monoclinic As2Au2Co2Y in Pm | DFT-PBEsol | unit cell volume 228.9 Å³ | number of formula units Z 2
tetragonal S5SbTa in I4mm | DFT-PBEsol | unit cell volume (Z = 2) 461.4 Å³
orthorhombic PdScY in Pnma | MACE-MPA-0 (machine-learned potential) | volume of the conventional unit cell 278.8 Å³ | number of formula units Z 4
orthorhombic Al2Cu4NbTi in Pmm2 | GAM | volume of the unit cell (Z = 1) 115.6 Å³
orthorhombic Au6CeGe6Sr2 in Fmmm | SevenNet-l3i5 (machine-learned potential) | volume of the unit cell 1310 Å³ | number of formula units Z 4 | volume per atom 21.83 Å³
orthorhombic Ni2Pt in Cmcm | DFT-r2SCAN | unit-cell volume (12 atoms) 147.5 Å³
tetragonal Ag3O4Sb in P4_122 | DFT-HSE06 | unit-cell volume (32 atoms) 452.2 Å³
PbSnBi2 in I-42d | DFT-PBEsol | volume of the unit cell (16 atoms) 681.5 Å³
Ta2Nb2W4BC3 in Cm | DFT-HSE06 | unit cell volume (Z = 2) 315.5 Å³
tetragonal IrRhW2 in P4/mmm | DFT (LDA) | volume of the conventional unit cell 57.51 Å³ | number of formula units Z 1
tetragonal Ir4Mn in I4/m | DFT-r2SCAN | cell volume V 140.2 Å³ | number of atoms in the cell 10
KPbCoH6 in Cm | MACE-MPA-0 (machine-learned potential) | unit cell volume (Z = 2) 235.1 Å³
monoclinic Br4ErK in P2/c | DFT-r2SCAN | unit cell volume (Z = 2) 444.6 Å³
Lu3O4Cl in Cm | DFT-HSE06 | cell volume V (Z = 2) 240.3 Å³
monoclinic O8Ru3W in P2/m | PET-MAD-S 1.6 (machine-learned potential) | volume of the unit cell (Z = 1) 128.7 Å³ | volume per atom 10.72 Å³
orthorhombic SiTe4Zr in Cmc2_1 | vdW-DF3-opt2 | unit-cell volume 686.4 Å³ | number of atoms in the cell 24